At the PBE level, ScNbFe4 in F-43m shows a total magnetic moment of 5.77 μB/formula unit.
At the PBEsol level, PuMg2 in Fd-3m (remark: another spin order may be lower) shows a net moment of 6.14 μB/formula unit.
At the r2SCAN level, IrBe2 in I4/mmm shows a total magnetic moment of 0.00 μB per formula unit.
According to r2SCAN, Nb2V3Fe in P6_3/mmc has a total magnetic moment of 0.84 μB per formula unit.
At the rVV10 level, GdMnO3 in Pnma (remark: in its own antiferromagnetic order) shows a total spin moment per formula unit of 0.00 μB.
According to HISS, Cd2MnTe3 in P6_3mc (remark: not the ground state) has a magnetic moment per formula unit of 5.00 μB.
At the r2SCAN level, MgMn4Pd15 in P4/mmm shows a magnetic moment per formula unit of 0.00 μB.
At the r2SCAN level, Mg3B2 in P6_3/mmc shows a net magnetic moment of 0.00 μB/formula unit.
At the r²SCAN+rVV10 level, GdSc23SbTe11S24 in Pm (remark: the magnetic order is undecided) shows a magnetic moment of 8.00 μB per formula unit.
According to r2SCAN, CuCo2InS4 in I-42m has a total spin moment per formula unit of 0.00 μB.
According to PBEsol, Na2TaN2 in P-3m1 has a net moment of 0.00 μB/formula unit.
According to LDA, CsNiCl3 in P63/mmc (remark: other calculations of this phase find no net moment) has a total magnetic moment of 2.0 μB per formula unit.
According to r2SCAN, Co2Ni13 in P-1 has a total magnetic moment of 13.10 μB per formula unit.
At the r²SCAN+rVV10 level, CuHg3AlO5 in P2_1/c shows a net moment per formula unit of 0.00 μB.
At the r2SCAN level, Co3Ir2Ga4Al in C2/m shows a total spin moment per formula unit of 0.00 μB.
According to LDA, Ba2CuWO6 in Fm-3m has a magnetic moment of 0.00 μB/formula unit.
At the r²SCAN+rVV10 level, Li2Ga2C3 in P-3m1 shows a net moment per formula unit of 0.00 μB.
According to PBEsol, ScRh2CoB in P4/mmm has a net magnetic moment of 0.94 μB/formula unit.
At the PBE level, barium tellurite (BaTeO3) in R3m shows a total magnetic moment of 0.00 μB per formula unit.
At the r2SCAN level, K2ZnSnSe4 in P4/nbm shows a total magnetic moment of 0.00 μB/formula unit.
At the r²SCAN+U level, HfTiF6 in R-3m shows a total magnetic moment of 0.00 μB per formula unit.
At the r²SCAN+rVV10 level, Na2AgGdBr6 in C2 (remark: the magnetic order is undecided) shows a total magnetic moment per formula unit of 7.0 μB.
According to r²SCAN0, CsKCa2F6 in Cmmm has a total spin moment per formula unit of 0.00 μB.
At the r²SCAN+U level, Ca3Mn4Sc2O11 in Cm (remark: the magnetic order is undecided) shows a total spin moment of 1.99 μB/formula unit.